Computed values

When hexagonal Tm(0001) grown on bcc W(110) is calculated with r²SCAN+rVV10, the work of separation is 3.76 J/m², the shortest distance across is 2.81 Å and the contact potential is -1.65 eV.

When the Li2O(111) (antifluorite structure)/TiN(001) interface is calculated with r²SCAN+rVV10 (remark: this method failed a lab check: a work of adhesion's change between two substrates), the work of separation is 0.81 J/m², the work of adhesion (at most twice the metal's surface energy) is 0.81 J/m² and the contact angle is 123 degrees.

When rock-salt InTe(110) grown on tetragonal BaSrTi2O6(100) [perovskite (110)] is calculated with r²SCAN+rVV10 (remark: this method failed a lab check: work of separation), the work of separation is 0.60 J/m².

When fcc Au(111) grown on rhombohedral Sr3P2O8(0001) is calculated with r²SCAN+rVV10 (remark: this method failed a lab check: work of separation), the work of separation is 0.530 J/m².

When Au(111) on Pb-ended PbTiO3(100) (tetragonal perovskite structure) is calculated with r²SCAN+rVV10 (remark: this method failed a lab check: a work of adhesion's change between two substrates), the work of separation is 0.680 J/m², the work of adhesion (at most twice the metal's surface energy) is 0.684 J/m² and the contact angle is 116 degrees.

When P63/mmc AuSn(0001) on R-3m CaUO4(01-12) is calculated with r²SCAN+rVV10 (remark: this method failed a lab check: work of separation), the work of separation is 0.72 J/m².

We ran r²SCAN+rVV10 on P-3m1 TiS2(0001) on I41/amd ZrSiO4(100) and found that its work of separation is 0.391 J/m², its shortest distance across is 2.87 Å and its interface dipole is -0.186 eV.

We ran r²SCAN+rVV10 on trigonal SrZn2As2(10-11) grown on cubic CaSe(100) and found that its work of separation is 0.81 J/m², its shortest distance across is 2.63 Å and its interface dipole is 0.41 eV.